DFT results

At the DFT-r2SCAN level, Al1 B3 Ni6 (space group Cmc2₁) shows a colour parameter L* of 76, an a* value of 0.00, a b* of 8 and a chroma C* of 8.
At the DFT-r2SCAN level, Al3 Y4 Zn1 (space group P4/mmm) shows a colour parameter L* of 82, an a* value of 2, a b* of 2 and a chroma C* of 2.
According to DFT-r2SCAN, Ca3 Rh1 (space group Pnma) has a colour parameter L* of 77, an a* value of 1, a b* of 2 and a chroma C* of 3.
At the DFT-r2SCAN level, Au2 Ga9 Y3 (space group Immm) shows a colour parameter L* of 82, an a* value of -1, a b* of 1 and a chroma C* of 2.
At the DFT-r2SCAN level, Ba1 Pd3 Sn1 (space group Imma) shows a colour parameter L* of 77, an a* value of -1, a b* of -4 and a chroma C* of 4.
According to r2SCAN+rVV10, Bi2 In2 Sr1 (space group Cmcm) has a colour parameter L* of 84, an a* value of 0.00, a b* of -2 and a chroma C* of 2.
According to DFT-r2SCAN, Bi1 C1 Ga1 Y4 (space group Cmcm) has a colour parameter L* of 70, an a* value of 5, a b* of 1 and a chroma C* of 5.
According to DFT-r2SCAN, As1 Pd2 (space group Amm2) has a colour parameter L* of 77, an a* value of 4, a b* of 6 and a chroma C* of 7.
According to DFT-r2SCAN, Ti2Pd2Au2InAl (space group P-4m2) has a colour parameter L* of 71, an a* value of -1, a b* of -4 and a chroma C* of 4.
At the DFT-r2SCAN level, Cu2 Mn1 S4 Tl1 (space group I4̄2m) shows a colour parameter L* of 57, an a* value of 0.00, a b* of -2 and a chroma C* of 2.
According to DFT-r2SCAN, Ni1 P2 Ru1 Sc1 (space group I4̄m2) has a colour parameter L* of 76, an a* value of 2, a b* of 0.00 and a chroma C* of 2.
At the DFT-r2SCAN level, La6Co2Al (space group Immm) shows a colour parameter L* of 81, an a* value of 1, a b* of 0.00 and a chroma C* of 1.